DFT results

Compound	Space group	Functional	Vibrational free energy at 50 K [meV atom⁻¹]	Vibrational free energy at 100 K [meV atom⁻¹]	Vibrational free energy at 200 K [meV atom⁻¹]	Vibrational free energy at 298 K [meV atom⁻¹]	Vibrational free energy at 600 K [meV atom⁻¹]	Vibrational free energy at 1000 K [meV atom⁻¹]
Rb2HfBrCl5	I4mm	r2SCAN+rVV10	22	15	-14	-54	-221	-501